Computed values

Q: What does phonons alone in PBEsol, with the spins held in order, at 300 K give for the Fe-Ga compound Fe8Ga (I4/mmm, tetragonal)?
A: The phonon-limited mean free path of electrons at 300 K is 6.27 nm and the phonon-limited resistivity at 300 K is 20.17 μΩ cm.